DFT results

Formula & Symmetry & Functional & Vibrational free energy (50 K) [meV/atom] & Vibrational free energy (100 K) [meV/atom] & Vibrational free energy (200 K) [meV/atom] & Vibrational free energy (298 K) [meV/atom] & Vibrational free energy (600 K) [meV/atom] & Vibrational free energy (1000 K) [meV/atom] \\
\hline
tetragonal CsSH & I4/m & r2SCAN+rVV10 & 82 & 76 & 53 & 21 & -113 & -343 \\